Formula; Symmetry; Functional; Result
CaAu₂Sn₇; I4/mmm; SevenNet-l3i5 (machine-learned potential); "unit cell volume 536.2 Å³; number of formula units Z 2"
NaHS; Cc; r²SCAN; "unit cell volume 264.0 Å³; number of formula units Z 4"
Pb₃C₅; P3m1; PBEsol; "cell volume 119.2 Å³; number of formula units Z 1; volume per atom 14.90 Å³"
Zr₃Cu₂; I4/mmm; r2SCAN+SOC; "volume of the unit cell 184.6 Å³; number of formula units Z 2; volume per atom 18.46 Å³"
NaCl-type strontium monoxide; -; r2SCAN+rVV10; "cell volume V (8 atoms) 135.8 Å³; volume per atom 16.98 Å³"
SrCdSSe; R3m; PBEsol; "cell volume (hexagonal axes) 291.7 Å³; number of formula units Z 3"
Ir₂Co₂NiAl₅; P2/m; PBEsol; "volume of the unit cell 122.6 Å³; number of formula units Z 1"
Bi₃PS₃; P2₁/m; PET-OMat-S (machine-learned potential); "conventional cell volume (Z = 2) 389.2 Å³; volume per atom 27.80 Å³"
Mg₄Si₃GeN₈; P1; LDA; cell volume (16 atoms) 171.1 Å³
C15 TiCo₂; -; PBE; unit cell volume (Z = 8) 295.7 Å³
CdZnSeTe; Pmm2; r²SCAN; "cell volume 113.8 Å³; number of formula units Z 1; volume per atom 28.44 Å³"
RbTaB₆O₁₂; R3̄c; r2SCAN+rVV10; volume of the conventional unit cell (hexagonal axes, 120 atoms) 1364 Å³